compound	space group	system	method	result
Br8K3SnTl3	R-3m, rhombohedral	-	r²SCAN+rVV10	conduction-band effective mass 0.67 m_e
MgNOSc	Pbcm, orthorhombic	under 6 GPa	HSE	unit-cell edge length a 7.251 Å; unit cell dimension b 6.021 Å; c-axis lattice parameter 4.345 Å; D_calc 3.476 g/cm^3; mean NN distance 2.023 Å; shortest N nearest-neighbour distance 2.060 Å
As7La2Ru12	P-6, hexagonal	-	r²SCAN	ρλ product along the least favorable axis 76.3 ×10⁻¹⁶ Ω m²
Bi3Br7Te	P3m1, trigonal	-	r²SCAN+rVV10	basal-plane hole effective mass 2.5 m_e; hole effective mass along the c axis 4.2 m_e
cesium zirconate (Cs2ZrO3)	Cmcm, orthorhombic	-	r²SCAN shifted to the HSE06 gap	refractive index in the long-wavelength limit 1.82; high-frequency relative permittivity 3.33; index of refraction n for 589 nm light 1.85; optical birefringence (λ → ∞) 0.055; birefringence at a wavelength of 589 nm 0.057; Vd 41
CaNi4Sn2(3 1 0) surface	I4/mcm, tetragonal	top layer 2 Ni, then Sn	r²SCAN	surface relaxation Δz of the outer Ni atoms (relative to the slab center, outward positive) -0.18 Å
B48LiMgMn3Si8	Pm, monoclinic	-	r²SCAN	energy relative to competing phases 37 meV/atom; D(EF) 0.09 per eV per atom
Fr2O12Te3U	R-3m, rhombohedral	-	r²SCAN	U 6d orbital occupancy per atom 1.6; U 6d-band center vs. EF (occupied states) -5.48 eV; U 5f orbital occupancy per atom 2.6; U 5f-band center vs. EF (occupied states) -2.33 eV; Te 5s orbital occupancy per atom 0.8; Te 5s-band center vs. EF (occupied states) -11.11 eV
AlB2-type zirconium diboride	-	[11-20], [1-100] shear strain component = +4.5%	r²SCAN	lowest zone-center optical phonon frequency (negative if imaginary) 435.1 cm^-1
InLa3Te6	Pnnm, orthorhombic	-	HSE	calculated band-gap energy 0.84 eV
H2TeO4	Pc	-	r²SCAN+rVV10	average net Bader charge per H atom 0.65 e; average net Bader charge per Te atom 3.52 e; average net Bader charge per O atom -1.21 e
Ca3Sc	P-3	-	r²SCAN	E_form 0.02 eV/atom